When B2 TiOs in Pm-3m is calculated with PET-OMat-S (machine-learned potential), the unit cell volume (2 atoms) is 29.67 Å³. When AlBN2 in P-6m2, hexagonal is calculated with PBEsol+D3(BJ), the unit cell volume (Z = 1) is 46.64 Å³.